Computed values

compound	symmetry	theory	result
BaGaPdSr	R3m	DFT (PBEsol)	DOS within ~0.2 eV of E_F 0.986 states/eV per atom; average electron speed at the Fermi level 3.165 10⁵ m/s; modulus of rigidity (Hill average) 4.09 GPa; modulus of elasticity (Hill average) 11.48 GPa; elastic tensor component C11 38.57 GPa; elastic tensor component C12 31.76 GPa
MoO6ScZr	P42nm	r2SCAN+U and HSE06	longitudinal piezoelectric e constant maximised over direction 0.22 C m⁻²; piezoelectric coefficient d_33 maximized over crystal orientation 1.1 pC/N; highest shear-mode piezoelectric charge coefficient 1.4 pC/N; hydrostatic charge coefficient d_h (absolute value) 0.2 pC/N; max. longitudinal piezo voltage constant g 3.3 mV m/N; highest electromechanical coupling constant K² (thickness mode) 0.0 %